DFT results

When Hf2ZrCoCu2Al3 (Amm2) is calculated with DFT (r2SCAN), the Im ε_inter at ħω = 0.5 eV is 60, the Im ε_inter at ħω = 0.75 eV is 38, the Im ε_inter at ħω = 1 eV is 35, the Im ε_inter at ħω = 1.25 eV is 26, the Im ε_inter at ħω = 1.5 eV is 24 and the Im ε_inter at ħω = 2 eV is 20.

We ran r²SCAN+U on CoF₂ (cobalt(II) fluoride) (No. 136) and found that its electron effective mass along [001] is 7.8 m_e.